Calculated properties

r2SCAN predicts that cation-ordered orthorhombic ZnTiN<sub>2</sub> has a conventional cell volume of 191.4 Å³, a number of atoms in the cell of 16 and a volume per atom of 11.96 Å³. r²SCAN+rVV10 predicts that monoclinic Al<sub>2</sub>ZrS<sub>5</sub> in C2/m has a volume of the unit cell of 1221 Å³, a number of formula units Z of 8 and a volume per atom of 19.08 Å³. r2SCAN predicts that tetragonal RbV<sub>2</sub>Se<sub>2</sub>F in P4/mmm has a conventional cell volume (Z = 1) of 131.6 Å³. PBEsol predicts that trigonal InGaAlSb<sub>3</sub> in P3m1 has a unit cell volume of 184.9 Å³ and a number of formula units Z of 1. PBE predicts that chalcopyrite AgAlSe<sub>2</sub> has a cell volume of 404.2 Å³ and a number of formula units Z of 4. r2SCAN gives CrPdPt2 in P4/mmm a unit cell volume (4 atoms) of 58.92 Å³. r²SCAN+rVV10 predicts that tetragonal SrLaMnAlO<sub>6</sub> in P4/nmm has a unit cell volume (Z = 2) of 217.0 Å³. PBEsol gives rhombohedral Cu<sub>3</sub>AgGe<sub>4</sub>P<sub>4</sub>S<sub>4</sub> in R3m a conventional cell volume (hexagonal axes) of 917.3 Å³ and a number of atoms in the cell of 48. PBE gives UAu3Si in I4mm a volume of the conventional unit cell of 201.1 Å³ and a number of formula units Z of 2. r²SCAN+U predicts that orthorhombic NiMn<sub>3</sub>Ge<sub>4</sub>O<sub>16</sub> in Immm has a volume of the conventional unit cell of 442.6 Å³ and a number of atoms in the cell of 48. PBEsol gives Ir a conventional cell volume of 56.19 Å³ and a number of atoms in the cell of 4. vdW-DF-cx gives α-NaFeO2-type KBiSe<sub>2</sub> a conventional cell volume (hexagonal axes, 12 atoms) of 358.9 Å³. r²SCAN+rVV10 gives rhombohedral Y<sub>2</sub>Mg<sub>3</sub>As<sub>2</sub>N<sub>2</sub> in R-3m a unit cell volume (hexagonal axes) of 469.3 Å³, a number of formula units Z of 3 and a volume per atom of 17.38 Å³. r2SCAN predicts that La2MgGeO6 in R-3 has a volume of the conventional unit cell (hexagonal axes, 30 atoms) of 351.9 Å³. r2SCAN predicts that tetragonal La<sub>5</sub>Si<sub>2</sub>As in I4/mcm has a volume of the unit cell (Z = 4) of 904.6 Å³. r²SCAN+rVV10 gives RuSbI in P213 a unit-cell volume of 272.5 Å³ and a number of atoms in the cell of 12.